Simulation summary

glassy In0.45Sn0.29Ga0.26Ox was studied in r2SCAN with HSE06's shift (remark: a learned potential made the glass), where its refractive index at a wavelength of 633 nm equals 2.078.
Within r2SCAN with HSE06's shift, glassy In0.58Zn0.24Ga0.18Ox (remark: a learned potential made the glass) is found to have a refractive index at a wavelength of 633 nm of 2.094.